First-principles data

| crystal | symmetry | system | functional | remark | result |
|---|---|---|---|---|---|
| Al2AgTa | P4/mmm | - | r²SCAN | - | interband ε2 (0.5 eV) 24; interband ε2 (0.75 eV) 21; interband ε2 (1 eV) 16; interband ε2 (1.25 eV) 14; interband ε2 (1.5 eV) 16; interband ε2 (2 eV) 14 |
| La6TeSe2S3 | C2/m | - | r2SCAN+rVV10 | - | elastic constant (C44) 79.0 GPa; elastic constant (C55) 33.0 GPa; elastic constant (C66) 23.8 GPa; elastic constant (C15) 24.5 GPa; elastic constant (C25) -12.0 GPa; elastic constant (C35) -12.4 GPa |
| GaPSe2S2 | P222 | - | r2SCAN+rVV10 | - | elastic constant (C44) 3.1 GPa; elastic constant (C55) 9.0 GPa; elastic constant (C66) 0.0 GPa |
| beta-TaON | P21/c | interstitial N | r2SCAN with HSE06 band edges | further charges may be stable | transition level above valence band (+3/+1) 0.73 eV; transition level below conduction band (+3/+1) 2.39 eV; transition level above valence band (+1/-1) 1.80 eV; transition level below conduction band (+1/-1) 1.32 eV; transition level above valence band (-1/-3) 2.84 eV |
| BiKP2Se6 | P2_1 | - | r2SCAN+rVV10 | - | quadrupole coupling size (Bi) 89.1 MHz; highest NQR line (Bi) 14.2 MHz |
| Ga2Se3(010)/CaMg2Sb2(0001) | - | - | r2SCAN+rVV10 | - | work of separation 0.77 J/m²; shortest distance across 2.56 Å; interface dipole 0.91 eV |
| Sc4Ru2CuZn | R-3m | - | r²SCAN | - | shear modulus 43.9 GPa; Young's modulus 117 GPa; Poisson ratio 0.34; density 6.29 g/cm³; hydrostatic bulk modulus 121 GPa; universal anisotropy index 0.12 |
| BeLiBO3 | P-1 | at 600 kelvin | r²SCAN | - | lattice thermal conductivity 9.2 W/(m K); isotopically pure lattice thermal conductivity 9.4 W/(m K); lattice thermal conductivity in 100 nm grains 7.1 W/(m K); lattice thermal diffusivity 2.3 mm²/s; isochoric heat capacity 4.04 MJ/(m³ K); heat capacity weighted anharmonic linewidth percent of frequency 3.1 |
| Bi4Al2Sr3(100) surface | C2/c | Al termination above Bi | r2SCAN+rVV10 | - | surface energy 0.57 J/m² |
| Sr3Zn2In9 | Immm | - | r²SCAN | - | resistivity times mean free path along worst axis 23.7 ×10⁻¹⁶ Ω m² |
| alpha-cristobalite GeO2 | P4_12_12 | positive charge carriers (holes) | r2SCAN with spin–orbit coupling | - | highest power factor over relaxation time (300 K) 7.0 ×10¹⁰ W/(m K² s); highest power factor over relaxation time (600 K) 17 ×10¹⁰ W/(m K² s); highest power factor over relaxation time (900 K) 20 ×10¹⁰ W/(m K² s) |
| Hg3PdCs | Pm-3m | - | r²SCAN | - | states at Fermi level with spin-orbit coupling 0.34 per eV per atom |